Formula  Space group  Functional  Unit-cell edge length a [Å]  Cell length c [Å]  Density [g cm⁻³]  Average nearest-neighbour interatomic distance [Å]  d_min(In–first shell) [Å]  Longest center-to-vertex distance in the In coordination polyhedron [Å]  experiment
calcite-type InBO₃  R3̄c, no. 167  r²SCAN  4.850  15.51  5.473  1.538  2.174  2.174  a = 4.823, c = 15.456 Å (calcite type)